Calculated properties

Y₃Te₄ (space group Cmmm)
functional: r2SCAN
calculated density: 5.58 g/cc
energy relative to competing phases: -6 meV atom⁻¹
atomization energy per atom: 4.74 eV per atom
D(E_F): 0.29 per eV per atom

B2 AuZn (space group Pm-3m)
functional: r2SCAN
calculated density: 13.96 g/cc
energy relative to competing phases: 10 meV atom⁻¹
atomization energy per atom: 2.67 eV per atom
D(E_F): 0.23 per eV per atom